DFT results

| Crystal | Symmetry | System | Method | Remark | Result |
|---|---|---|---|---|---|
| InEuCl3 | Cmcm, No. 63 | - | r2SCAN+rVV10 | - | occupation n_5p per In atom 0.6; band center ε_5p − E_VBM of occupied In states -5.72 eV; occupation n_3p per Cl atom 5.4; band center ε_3p − E_VBM of occupied Cl states -5.32 eV |
| AuGe5Te4 | Cm, No. 8 | - | r2SCAN+rVV10 | - | density of states at the Fermi level 0.23 per eV per atom |
| In6Mg2Sr | Immm, No. 71 | - | DFT (r2SCAN) | - | energy width ΔE of the hyperbolic window 0.00 eV; average interband ε₂ between 800 and 2500 nm 30 |
| Sc2FeSn6 | Cmmm | - | DFT (r2SCAN) | - | magnitude of the Fe spin magnetic moment with spin-orbit coupling 2.48 μ_B |
| CdGe2SeTe2 | P3m1, No. 156 | - | rVV10 | - | lowest zone-center optical phonon frequency (negative if imaginary) 36.35 cm^-1 |
| (001) BiTiZr surface | I4/mmm, No. 139 | Zr termination above Bi | DFT (r2SCAN) | - | half the trace of the surface stress tensor (tensile positive) -2.8 N/m |
| Ca4DyO10B3 | Cm, No. 8 | - | DFT (r2SCAN) | - | refractive index with the optical electric field at polar angle 27° from the z-axis and azimuthal angle 180° from the x-axis 1.718; nb 1.748; refractive index with the optical electric field at polar angle 63° from the z-axis and azimuthal angle 0° from the x-axis 1.755 |
| Al3Ir2Sr | Cmcm, No. 63 | - | DFT (r2SCAN) | - | single-crystal elastic constant C44 75.2 GPa; single-crystal elastic constant C55 48.5 GPa; single-crystal elastic constant C66 39.7 GPa |
| Ca5Ir | Pnma | (010) surface | RPBE | - | RPBE ΔE_ads(*N) -1.39 eV |
| Hg3SSe2 | P3m1 | at 2 GPa | Stillinger-Weber (force field) | without LO-TO splitting | top zone-centre optical mode 349 cm^-1 |
| Sn2Ga2In | I4/mmm, No. 139 | - | DFT (r2SCAN) | - | imaginary part of the dielectric constant due to interband transitions at 0.5 eV 50; imaginary part of the dielectric constant due to interband transitions at 0.75 eV 80; imaginary part of the dielectric constant due to interband transitions at 1 eV 53; imaginary part of the dielectric constant due to interband transitions at 1.25 eV 51; imaginary part of the dielectric constant due to interband transitions at 1.5 eV 39; imaginary part of the dielectric constant due to interband transitions at 2 eV 43 |
| monoclinic Li2CO3 | - | n-type conduction | HSE06 + spin-orbit coupling | - | maximum PF/τ at 300 K 8.8 ×10¹⁰ W/(m K² s); maximum PF/τ at 600 K 20 ×10¹⁰ W/(m K² s); maximum PF/τ at 900 K 32 ×10¹⁰ W/(m K² s) |
| Si2GeSn | Cm, No. 8 | uniaxial strain ∥ [010]: -1.5%, transverse dimensions constant | PET-OMAD-S (machine-learned potential) | - | lowest zone-center optical phonon frequency (negative if imaginary) 36.03 cm^-1 |
| stannite InZn2CuS4 | I-42m, No. 121 | - | DFT (r2SCAN) | - | average phonon frequency of the Cu atoms 114 cm^-1; average phonon frequency of the Zn atoms 146 cm^-1; average phonon frequency of the In atoms 128 cm^-1; average phonon frequency of the S atoms 271 cm^-1 |
| (10-1) AlPO4 surface | P2, No. 3 | - | DFT (r2SCAN) | may be polar | surface energy 1.90 J/m² |
| YPtAl4Ge2 | R-3m | - | DFT (r2SCAN) | metallic, and in good metals electrons carry most of the heat | B/G 1.61; speed of sound (longitudinal) 5.53 km s⁻¹; transverse speed of sound 3.22 km s⁻¹; mean sound speed 3.58 km s⁻¹; Debye temperature 396 K; minimal lattice thermal conductivity (k_min) 0.92 W/(m·K) |
| Zn3Te2Se | Cc, No. 9 | - | r2SCAN+rVV10 | without LO-TO splitting | top zone-centre optical mode 211 cm^-1 |
| InPS4 | I-4 | interstitial S | r2SCAN with HSE06 band edges | - | 0–0 transition energy for hole capture starting from charge state -2 2.60 eV; reorganization energy for hole capture by the q = -2 defect 0.94 eV; emission peak energy for radiative hole capture in charge state -2 1.66 eV; spectral width of the emission at T = 300 K (h⁺ capture, initial q = -2) 0.53 eV |
| Mo3CsS3 | P63/m, No. 176 | n-type conduction | r2SCAN + spin-orbit coupling | The undoped crystal's own electrons and holes change the coefficient by 10 μV/K or more up to 10²⁰ per cm³ at 300 K, up to 10²⁰ at 600 K and up to 10²⁰ at 900 K, and the second set's often at heavier doping and lower temperature too. Those values hang on the gap, and on giving electrons and holes the same relaxation time. r2SCAN usually makes a gap too narrow. HSE06 gives these bands a gap of 0.02 eV | thermopower S with 1e+18 carriers/cm³ at 900 K -3 μV K⁻¹; thermopower S with 1e+19 carriers/cm³ at 900 K -3 μV K⁻¹; thermopower S with 1e+20 carriers/cm³ at 900 K 0 μV K⁻¹; thermopower S with 1e+21 carriers/cm³ at 900 K -20 μV K⁻¹ |
| SrMg(CO3)2 | R-3 | - | DFT (r2SCAN) | - | magnetization M 0.00 μ_B/atom |
| IrFe8 | I4/mmm, No. 139 | - | DFT (r2SCAN) | - | mean Bader charge on iron atoms 0.13 e; mean Bader charge on iridium atoms -1.07 e |
| FrSbO(OH)4 | P-1 | - | DFT (r2SCAN) | - | CBM effective mass 0.45 m_0 |
| Al5Pt3Ti | Imm2, No. 44 | - | WC | - | DOS within ~0.2 eV of EF 0.594 states/eV per atom |
| (100) Zn3Be2SSe4 surface | I-4m2, No. 119 | 7.6 Å thick film | hybrid DFT (HSE06) | - | calculated smallest direct gap 3.185 eV |
| Ga3P2As | Pmm2 | - | GFN1-xTB (tight binding) | - | volume 23.0 Å³/atom |
| AlPd2MgSr2 | Ibam, No. 72 | - | DFT (r2SCAN) | - | reflectance (λ = 450 nm) 51 %; reflectance (λ = 550 nm) 68 %; reflectance (λ = 633 nm) 71 %; reflectance (λ = 650 nm) 72 % |
| Ru3CdBa4O12 | C2/m, No. 12 | - | r2SCAN shifted to the HSE06 gap | - | index of refraction along b at a wavelength of 589 nm 2.45; refractive index at 589 nm for light polarized at 3° to a 2.45; refractive index at 589 nm nearly normal to the ab plane 3.72 |
| a-Ga40O60 | - | Ga vacancy defect (VGa), mean over sites, Fermi level at the valence band's top, against α-Ga | DFT (r2SCAN) | the same calculation in HSE06 failed its lab check; a learned potential made the glass | defect formation energy (q = -1) 8.25 eV; defect formation energy (q = -2) 9.57 eV; defect formation energy (q = -3) 10.76 eV |
| Zr3Fe7Co2 | R-3m | - | DFT (r2SCAN) | - | mean Bader charge on zirconium atoms 1.45 e; mean Bader charge on iron atoms -0.45 e; mean Bader charge on cobalt atoms -0.59 e |
| GaRh4Ti5 | P4/mmm, No. 123 | - | DFT (r2SCAN) | - | mean atoms-in-molecules (AIM) basin volume for Ti 10.0 Å3; mean atoms-in-molecules (AIM) basin volume for Rh 20.2 Å3; mean atoms-in-molecules (AIM) basin volume for Ga 18.4 Å3 |
| ZnIrNiTi | F-43m, No. 216 | - | DFT (r2SCAN) | - | bare conduction-electron plasma energy Ep 4.61 eV; lowest plasmon energy ħω_pl 15.14 eV; solar absorptance of an opaque sample 45 %; daylight transmittance of a 10 nm film 23 %; average interband ε₂ between 800 and 2500 nm 30 |
| Nd(OH)3 | P63/m | - | r2SCAN shifted to the HSE06 gap | 4f levels left out | photon energy at which the direct absorption coefficient reaches 1 μm⁻¹ 5.47 eV; calculated absorption onset energy minus bandgap 0.06 eV; photon energy at which the direct absorption coefficient reaches 10 μm⁻¹ 6.53 eV; optical absorption coefficient for vertical transitions at a wavelength of 589 nm 0.00 per μm; limiting efficiency of a 0.5-micrometre-thick solar cell based on the direct absorption spectrum 0.0 % |